Simulation summary

orthorhombic Ba₂SiO₄ | r²SCAN | ∂Pa/∂T at constant strain at 300 K: 3.3 MPa/K | thermal pressure coefficient along the b axis at 300 K: 4.4 MPa/K | thermal pressure coefficient along the c axis at 300 K: 2.8 MPa/K
Zr₂Ga (I4/mcm) | r²SCAN | ∂Pa/∂T at constant strain at 300 K: 2.8 MPa/K | thermal pressure coefficient along the b axis at 300 K: 2.8 MPa/K | thermal pressure coefficient along the c axis at 300 K: 3.7 MPa/K
ScGe₂ (Cmcm) | r²SCAN | ∂Pa/∂T at constant strain at 300 K: 4.2 MPa/K | thermal pressure coefficient along the b axis at 300 K: 2.9 MPa/K | thermal pressure coefficient along the c axis at 300 K: 4.0 MPa/K